- Ca₅LaGa₆ in Cmmm: DFT (r2SCAN) mean Bader basin volume (Ca) 14.8 Å³, mean Bader basin volume (La) 25.1 Å³, mean Bader basin volume (Ga) 33.1 Å³
- K₃PaV₂O₈ in C2/m: DFT (r2SCAN) electron mass (along b) 2.0 m_e, electron mass (normal to the bc plane) 3.7 m_e, electron mass (along c) 25 m_e
- CsCO₂N₅ in C2/c, conduction-band electrons: r2SCAN with spin–orbit coupling (remark: The electrons are so heavy that they may hop rather than move in bands, which the calculation assumes) Seebeck coefficient at 300 K (doping 1e+18 per cm³) -805 μV/K, Seebeck coefficient at 300 K (doping 1e+19 per cm³) -607 μV/K, Seebeck coefficient at 300 K (doping 1e+20 per cm³) -409 μV/K, Seebeck coefficient at 300 K (doping 1e+21 per cm³) -218 μV/K
- ordered In₀.₅Ga₀.₅S in Pmn2₁: DFT (LDA) mean electron effective mass 0.23 m_e